DFT results

According to r2SCAN+rVV10, orthorhombic Cs<sub>3</sub>TaSe<sub>4</sub> [No. 62] has a main component V<sub>zz</sub> of the EFG tensor at Ta of -2.95 ×10²¹ V/m², an asymmetry parameter of the electric field gradient at Ta of 0.62, an unsigned quadrupole coupling constant (QCC) of Ta of 226 MHz and a maximum tantalum nuclear quadrupole resonance (NQR) frequency of 46.6 MHz. According to DFT (r2SCAN), orthorhombic Y<sub>2</sub>O<sub>2</sub>(CO<sub>3</sub>) [No. 40] has a main component V<sub>zz</sub> of the EFG tensor at Y of -3.20 ×10²¹ V/m², an asymmetry parameter of the electric field gradient at Y of 0.37, a main component V<sub>zz</sub> of the EFG tensor at C of 2.93 ×10²¹ V/m² and an asymmetry parameter of the electric field gradient at C of 0.17. According to DFT (r2SCAN), tetragonal Ba<sub>2</sub>Pd<sub>3</sub>AuIn<sub>4</sub> [No. 115] has a main component V<sub>zz</sub> of the EFG tensor at Ba of 0.67 ×10²¹ V/m², an unsigned quadrupole coupling constant (QCC) of Ba of 3.81 MHz and a maximum barium nuclear quadrupole resonance (NQR) frequency of 1.92 MHz. According to r2SCAN+rVV10, rhombohedral Ba<sub>2</sub>AgP [No. 160] has a main component V<sub>zz</sub> of the EFG tensor at Ag of -0.80 ×10²¹ V/m², an asymmetry parameter of the electric field gradient at Ag of 0.00, a main component V<sub>zz</sub> of the EFG tensor at P of 1.43 ×10²¹ V/m² and an asymmetry parameter of the electric field gradient at P of 0.00. According to DFT (r2SCAN), orthorhombic La<sub>2</sub>Zn<sub>3</sub>Ge [No. 69] has a main component V<sub>zz</sub> of the EFG tensor at Ge of -2.59 ×10²¹ V/m², an asymmetry parameter of the electric field gradient at Ge of 0.11, an unsigned quadrupole coupling constant (QCC) of Ge of 12.3 MHz and a maximum germanium nuclear quadrupole resonance (NQR) frequency of 2.05 MHz. At the r2SCAN+U+rVV10 level, orthorhombic MoN<sub>2</sub>F<sub>5</sub> [No. 71] shows a main component V<sub>zz</sub> of the EFG tensor at Mo of -20.7 ×10²¹ V/m², an asymmetry parameter of the electric field gradient at Mo of 0.73, an unsigned quadrupole coupling constant (QCC) of Mo of 11.0 MHz, a maximum molybdenum nuclear quadrupole resonance (NQR) frequency of 3.05 MHz, a main component V<sub>zz</sub> of the EFG tensor at N of -11.4 ×10²¹ V/m² and an asymmetry parameter of the electric field gradient at N of 0.01. According to r2SCAN+rVV10, triclinic C<sub>23</sub>H<sub>16</sub>O [No. 2] has a main component V<sub>zz</sub> of the EFG tensor at O of -18.1 ×10²¹ V/m², an asymmetry parameter of the electric field gradient at O of 0.28, an unsigned quadrupole coupling constant (QCC) of O of 11.2 MHz and a maximum oxygen nuclear quadrupole resonance (NQR) frequency of 3.31 MHz. According to DFT (r2SCAN), tetragonal Mo<sub>2</sub>FeGaN [No. 123] has a main component V<sub>zz</sub> of the EFG tensor at Mo of -14.2 ×10²¹ V/m², an asymmetry parameter of the electric field gradient at Mo of 0.99, an unsigned quadrupole coupling constant (QCC) of Mo of 7.53 MHz, a maximum molybdenum nuclear quadrupole resonance (NQR) frequency of 2.00 MHz, a main component V<sub>zz</sub> of the EFG tensor at Fe of -6.35 ×10²¹ V/m² and an asymmetry parameter of the electric field gradient at Fe of 0.00. According to r2SCAN+rVV10, the calcium ytterbium antimonide Ca₂YbSb₂ [P3̄m1] has a main component V<sub>zz</sub> of the EFG tensor at Ca of 0.89 ×10²¹ V/m², an asymmetry parameter of the electric field gradient at Ca of 0.00, an unsigned quadrupole coupling constant (QCC) of Ca of 0.880 MHz, a maximum calcium nuclear quadrupole resonance (NQR) frequency of 0.189 MHz, a main component V<sub>zz</sub> of the EFG tensor at Sb of 1.36 ×10²¹ V/m² and an asymmetry parameter of the electric field gradient at Sb of 0.00. According to DFT (r2SCAN), monoclinic PbGdF<sub>5</sub> [No. 15] has a main component V<sub>zz</sub> of the EFG tensor at Pb of 7.53 ×10²¹ V/m², an asymmetry parameter of the electric field gradient at Pb of 0.05, a main component V<sub>zz</sub> of the EFG tensor at Gd of 11.2 ×10²¹ V/m², an asymmetry parameter of the electric field gradient at Gd of 0.00, an unsigned quadrupole coupling constant (QCC) of Gd of 345 MHz and a maximum gadolinium nuclear quadrupole resonance (NQR) frequency of 173 MHz. At the DFT (r2SCAN) level, orthorhombic AgBi<sub>3</sub>O<sub>4</sub>Cl<sub>2</sub> [No. 38] shows a main component V<sub>zz</sub> of the EFG tensor at Ag of 2.95 ×10²¹ V/m², an asymmetry parameter of the electric field gradient at Ag of 0.25, a main component V<sub>zz</sub> of the EFG tensor at O of -5.54 ×10²¹ V/m², an asymmetry parameter of the electric field gradient at O of 0.24, an unsigned quadrupole coupling constant (QCC) of O of 3.43 MHz and a maximum oxygen nuclear quadrupole resonance (NQR) frequency of 1.02 MHz. At the DFT (r2SCAN) level, rhombohedral ordered Rb<sub>0.375</sub>K<sub>0.625</sub>H [No. 166] shows a main component V<sub>zz</sub> of the EFG tensor at Rb of 1.24 ×10²¹ V/m², an asymmetry parameter of the electric field gradient at Rb of 0.95, an unsigned quadrupole coupling constant (QCC) of Rb of 4.00 MHz and a maximum rubidium nuclear quadrupole resonance (NQR) frequency of 2.28 MHz. At the DFT (r2SCAN) level, Ca3Ga4Ge2 [C2/m] shows a main component V<sub>zz</sub> of the EFG tensor at Ge of -3.93 ×10²¹ V/m², an asymmetry parameter of the electric field gradient at Ge of 0.00, an unsigned quadrupole coupling constant (QCC) of Ge of 18.6 MHz and a maximum germanium nuclear quadrupole resonance (NQR) frequency of 3.11 MHz. At the DFT (r2SCAN) level, tetragonal GaRh<sub>2</sub>O<sub>6</sub> [No. 136] shows a main component V<sub>zz</sub> of the EFG tensor at Ga of 3.24 ×10²¹ V/m², an asymmetry parameter of the electric field gradient at Ga of 0.15, an unsigned quadrupole coupling constant (QCC) of Ga of 13.4 MHz, a maximum gallium nuclear quadrupole resonance (NQR) frequency of 6.72 MHz, a main component V<sub>zz</sub> of the EFG tensor at Rh of -9.03 ×10²¹ V/m² and an asymmetry parameter of the electric field gradient at Rh of 0.90. At the DFT (r2SCAN) level, tetragonal Y<sub>2</sub>Ni<sub>3</sub>RhGe<sub>4</sub> [No. 115] shows a main component V<sub>zz</sub> of the EFG tensor at Y of 1.58 ×10²¹ V/m², an asymmetry parameter of the electric field gradient at Y of 0.53, a main component V<sub>zz</sub> of the EFG tensor at Rh of -2.94 ×10²¹ V/m² and an asymmetry parameter of the electric field gradient at Rh of 0.00. At the DFT (r2SCAN) level, Na3AsS3 [P213] shows a main component V<sub>zz</sub> of the EFG tensor at As of -18.1 ×10²¹ V/m², an asymmetry parameter of the electric field gradient at As of 0.00, an unsigned quadrupole coupling constant (QCC) of As of 136 MHz, a maximum arsenic nuclear quadrupole resonance (NQR) frequency of 68.0 MHz, a main component V<sub>zz</sub> of the EFG tensor at S of 16.2 ×10²¹ V/m² and an asymmetry parameter of the electric field gradient at S of 0.08.